Calculated properties

r2SCAN+rVV10 predicts that Pd2B(101) deposited on BaZnO2(0001) (remark: this method failed a lab check: work of separation) has a work of separation of 2.13 J/m².
r2SCAN gives Cd2Mg3ZnS6 (P1) an electron effective mass of 0.24 m_e.
PBEsol gives trigonal MgAu2ZnSn (P3m1) (remark: doubtful) a density of states within about 0.2 eV of the Fermi level of 0.249 states/eV per atom.
HSE06 predicts that Ta3WS8 (Imm2) has a computed band gap of 0.00 eV.
HSE06+SOC predicts that the In0.5Al0.5As–In0.5Al0.5As0.9375Sb0.0625 heterointerface grown on InP(001) has an electron barrier from the first layer into the second of -0.0468 eV, a hole barrier from the first layer into the second of -0.116 eV, a computed first layer's gap of 1.43 eV and a computed second layer's gap of 1.27 eV.
r2SCAN gives Ta3C2P (P63/mmc) an interband ε2 (0.5 eV) of 90, an interband ε2 (0.75 eV) of 62, an interband ε2 (1 eV) of 49, an interband ε2 (1.25 eV) of 41, an interband ε2 (1.5 eV) of 41 and an interband ε2 (2 eV) of 30.
r2SCAN gives orthorhombic Pt2B (Pnma) a unscreened plasma energy of free electrons of 5.65 eV, a least unscreened plasma energy over polarisations of 4.77 eV, a lowest plasmon of 14.64 eV, a sunlight absorbed by an opaque piece of 43 %, a daylight through a 10 nm film of 26 % and a width of hyperbolic range of 0.00 eV.
r2SCAN shifted to the HSE06 gap gives rhombohedral K4MgF6 (R-3c) a refractive index at 589 nm (across c) of 1.39 and a refractive index at 589 nm (along c) of 1.40.
r2SCAN+SOC predicts that cubic ordered Sr0.5Ca0.5Ni2 (F-43m) has a spin magnetisation of 0.09 T.
r2SCAN predicts that tetragonal CuCdF4 (I4/mcm) has a bulk modulus of 104 GPa.
r2SCAN gives a neutral Te vacancy (site 1 of 3) in Pb6S2SeTe3 (C2) (36-atom cell) a mean outward shift of the defect site's first shell of neighbours of -0.228 Å and a largest shift of a host atom of 0.689 Å.
r2SCAN gives CuInAl4Se8 (C2) a r2SCAN gap without the coupling of 0.96 eV.
r2SCAN gives BaInGa (P-6m2) a colour CIELAB (L*) of 64, a colour CIELAB (a*) of 0.00, a colour CIELAB (b*) of -16 and a colour CIELAB (C*) of 16.
r2SCAN predicts that hexagonal CsHg3F9 (P6/mmm) has a unscreened plasma energy of free electrons of 2.82 eV, a least unscreened plasma energy over polarisations of 2.40 eV, a lowest plasmon of 2.37 eV, a width of clear window above plasmon of 2.38 eV, a sunlight absorbed by an opaque piece of 52 % and a daylight through a 10 nm film of 96 %.
r2SCAN predicts that Ba7Rh(BO3)6 (R-3) has an isochoric specific heat at 298 K of 0.392 J/(g K).
r2SCAN+rVV10 predicts that trigonal BaPb2Cl6 (P-31m) has a volume of 34.0 Å³/atom.
r2SCAN predicts that Pd2Cu2Al3 (R-3m) has a daylight through a 10 nm film of 57 %, a width of hyperbolic range of 0.00 eV and a mean interband ε2 from 800 to 2500 nm of 8.5.
r2SCAN+rVV10 predicts that rhombohedral beryllium telluride (BeTe) (R-3m) has a hole mass (in the ab plane) of 0.44 m_e and a hole mass (along c) of 4.9 m_e.
r2SCAN+rVV10 predicts that orthorhombic Ba3Zn (Cmcm) has a formation energy of -0.07 eV/atom.
PBEsol predicts that orthorhombic NbZr3C4 (Pmmm) has a lowest optical phonon at the zone centre (negative if imaginary) of 153.5 cm⁻¹, an electron-phonon coupling constant λ of 0.452 and an electrons' mean free path at 300 K of 7.518 nm.
r2SCAN gives hexagonal PrAuPb (P63/mmc) a formation energy of -0.71 eV/atom.
r2SCAN+rVV10 gives rhombohedral CdBrCl (R3m) an electrons per atom (filled shells, Cd 4d) of 10, a band centre from the valence band top (filled shells, Cd 4d) of -6.88 eV, an electrons per atom (filled shells, Br 4p) of 5.6, a band centre from the valence band top (filled shells, Br 4p) of -1.27 eV, an electrons per atom (filled shells, Cl 3p) of 5.7 and a band centre from the valence band top (filled shells, Cl 3p) of -1.92 eV.
r2SCAN+rVV10 predicts that YInTeS (R3m) has an elastic constant (C11) of 65.3 GPa, an elastic constant (C12) of 23.2 GPa, an elastic constant (C13) of 21.2 GPa, an elastic constant (C33) of 36.1 GPa, an elastic constant (C44) of 15.1 GPa and an elastic constant (C14) of -1.3 GPa.
r2SCAN+U predicts that monoclinic Co(BF4)F (C2/c) has a hole mass (along c) of 2.8 m_e.
r2SCAN+rVV10 gives the tetragonal Ba2Sc2Bi2S(103) surface (I4/mmm) (outermost layer half a plane of ScS, subsurface Bi) a surface energy of 0.73 J/m2.
r2SCAN+U gives cubic Mg7VO8 (Fm-3m) a volume of 9.4 Å³/atom.
r2SCAN+rVV10 with HSE06 band edges predicts that the lithium interstitial (Li_i) in orthorhombic vanadium pentoxide (V2O5) (Pnma) (remark: further charges may be stable) has a zero phonon line (hole capture at charge 0) of 3.07 eV, a relaxation energy (hole capture at charge 0) of 0.38 eV, a mean phonon energy (hole capture at charge 0) of 77 meV, a lower bound on the Huang Rhys factor (hole capture at charge 0) of 5.0, a classical barrier to nonradiative capture (hole capture at charge 0) of 4.72 eV and an emission peak if radiative (hole capture at charge 0) of 2.69 eV.
r2SCAN predicts that monoclinic TiPtCu2Zn (P21/m) has a reflectance (450 nm) of 50 %, a reflectance (550 nm) of 53 %, a reflectance (633 nm) of 58 % and a reflectance (650 nm) of 58 %.
r2SCAN+U gives quadruple perovskite HoCu3Fe4O12 a field gradient Vzz (Ho) of 0.00 ×10²¹ V/m², a field gradient Vzz (Cu) of -12.8 ×10²¹ V/m², a field gradient's asymmetry (Cu) of 0.33, a quadrupole coupling size (Cu) of 68.2 MHz, a highest NQR line (Cu) of 34.7 MHz and a field gradient Vzz (Fe) of -1.08 ×10²¹ V/m².
r2SCAN predicts that orthorhombic YMnGe (Pnma) has a largest atomic moment of 3.84 μB, a magnetisation of 0.00 T, a size of the spin polarisation at Fermi level of 0.00 % and a lead of parallel spins over the best other order of -75 meV per magnetic atom.
r2SCAN predicts that SrRu2Te5 (P21/c) has a density of 7.01 g/cm³, an energy above competing phases of 125 meV/atom and a cohesive energy of 3.90 eV/atom.
r2SCAN and r2SCAN+rVV10 gives β-copper(I) tetraiodomercurate(II) (I-42m) (remark: signs depend on the cell's orientation) an electrons' part of the Pockels coefficient (r41) of 7.49 pm/V and an electrons' part of the Pockels coefficient (r63) of 7.71 pm/V.